Simulation summary

[r2SCAN] CsCd(SCN)3 in P21/c: computed hydrostatic deformation potential of the lowest direct gap (dE/d ln V) = -2.34 eV, bulk modulus −V(∂P/∂V) = 11.2 GPa
[PET-OMat-S (machine-learned potential)] CrNbHf₄N₆ in Amm2, #38: compression modulus = 221 GPa
[r2SCAN] Hf4PtAg in P4/mmm: EFG Vzz (Ag) = -6.69 ×10²¹ V/m², electric field gradient asymmetry η at the silver nucleus = 0.00
[r2SCAN] CuNbGeSi in P4/nmm, #129: ⟨V_Bader⟩(Nb) = 14.3 Å3, ⟨V_Bader⟩(Cu) = 11.9 Å3, ⟨V_Bader⟩(Ge) = 16.4 Å3, ⟨V_Bader⟩(Si) = 15.7 Å3
[LAK] NiLuSi₃ in Cmmm, #65: longitudinal velocity of sound = 6.19 km s⁻¹, transverse acoustic velocity = 3.73 km s⁻¹, T_Debye = 487 K
[r2SCAN] PdHgCs₂F₆ in I4/mmm, #139: electron effective mass in the ab plane = 1.7 mₑ, electron effective mass along c = 1.9 mₑ
[PET-OMAD-S (machine-learned potential)] InGeTe₂ in R3̄m, #166, +3% (0001) biaxial strain, out-of-plane dimension fixed: lowest Γ-point phonon frequency excluding acoustic modes (imaginary reported as negative) = 41.56 cm-1
[r2SCAN+rVV10 shifted to the HSE06 gap] PdLiCl₄ in P1̄, #2: computed excess of the optical onset over the energy gap = 0.04 eV, absorption threshold for vertical transitions at α = 10 μm⁻¹ = 2.06 eV, ideal solar cell efficiency η (thickness L = 0.5 μm, direct absorption) = 22.7 %
[r2SCAN with HSE06 band edges] wurtzite AlN in P63mc, Er on Al's site: zero-phonon transition energy for electron capture by the q = +1 defect = 5.16 eV, Franck–Condon relaxation energy on electron trapping by the +1 charge state = 0.63 eV, average phonon energy for electron capture in charge state +1 = 72 meV, Huang–Rhys factor S (lower bound, electron capture, q = +1) = 8.7, classical barrier for nonradiative electron capture in the +1 charge state = 8.17 eV, luminescence band maximum for radiative capture of an electron by the defect with charge +1 = 4.53 eV
[r2SCAN+rVV10] LuTlSe₂ in R3̄m, #166: EFG Vzz (Tl) = -7.01 ×10²¹ V/m², electric field gradient asymmetry η at the thallium nucleus = 0.00, EFG Vzz (Lu) = 1.13 ×10²¹ V/m², electric field gradient asymmetry η at the lutetium nucleus = 0.00, Lu quadrupolar coupling magnitude = 95.2 MHz, frequency of the uppermost Lu NQR line = 20.4 MHz
[r2SCAN] ordered Mg₀.₂₅Cd₀.₂₅Zn₀.₅O in I4̄2m, #121, 300 K: lattice contribution to the thermal conductivity parallel to a = 15 W/mK, κ_lat (b axis) = 15 W/mK, lattice part of the thermal conductivity along c = 12 W/mK
[r2SCAN with spin–orbit coupling] AlVHf₂ in P4/mmm, #123: anisotropy constant K = 5.99 MJ/m³, magnetocrystalline anisotropy (MCA) = 2.8 meV per magnetic atom, μ₀H_K = 52 T, κ (magnetic hardness) = 9.56, upper bound on (BH)_max = 16 kJ/m³, spin-only saturation magnetization μ₀M_s = 0.29 T
[r2SCAN] PdPtGa in Pnma: EFG Vzz (Pd) = 3.06 ×10²¹ V/m², electric field gradient asymmetry η at the palladium nucleus = 0.35, Pd quadrupolar coupling magnitude = 48.9 MHz, frequency of the uppermost Pd NQR line = 14.3 MHz, EFG Vzz (Ga) = 5.06 ×10²¹ V/m², electric field gradient asymmetry η at the gallium nucleus = 0.07
[HSE06] qtz-C₈H₄F₆N₄Zn: computed band gap = 5.70 eV
[r2SCAN] Pr(HF)(BF4)2F in P21/m (remark: 4f levels left out): hull distance = 0.0 meV atom⁻¹, ρ_calc = 3.41 g/cm³
[HSE06 with spin–orbit coupling] WK₂O₄ in C2/m, #12, free carriers (electrons): thermopower at room temperature for a doping level of 1e+18 cm⁻³ = -425 uV/K, thermopower at room temperature for a doping level of 1e+19 cm⁻³ = -233 uV/K, thermopower at room temperature for a doping level of 1e+20 cm⁻³ = -85 uV/K, thermopower at room temperature for a doping level of 1e+21 cm⁻³ = -19 uV/K
[HSE06] PdTlFr₂F₆ in Fm3̄m, #225: computed band gap = 1.62 eV
[HSE06] AsSe₂ in C2, #5: computed min. direct gap = 2.18 eV, computed Eg^SOC = 1.93 eV
[r2SCAN] Cd₂P₃Cl in C2/c, #15: hole mass 5° off the c-axis = 0.41 mₑ, hole effective mass along b = 0.75 mₑ, mh* (5° from a*) = 0.78 mₑ
[r2SCAN+rVV10] BiAgBa in P6₃/mmc, #194: one-dimensional rms displacement of Ba atoms at 298 K = 0.111 angstrom, one-dimensional rms displacement of Ag atoms at 298 K = 0.130 angstrom, one-dimensional rms displacement of Bi atoms at 298 K = 0.111 angstrom
[r2SCAN] Ni₂Cr in I4/mmm, #139, neutral nickel vacancy, simulation box of 27 atoms: near-Fermi-level density of states (DOS, window half-width ≈ 0.4 eV) = 1.103 states/eV per atom
[r2SCAN+rVV10] K₂Se₂ in P6̄2m, #189: Pugh's ductility index (B/G) = 1.96, vl = 3.34 km s⁻¹, vt = 1.84 km s⁻¹, Debye velocity = 2.05 km s⁻¹, T_Debye = 188 K, minimum lattice thermal conductivity = 0.37 W/mK
[HSE06] AcHIBr in R3m, #160: computed band gap = 4.69 eV
[r2SCAN] FeBaKO₃ in Cmce, #64: ⟨μ_spin(Fe)⟩ including induced moments = 4.75 μB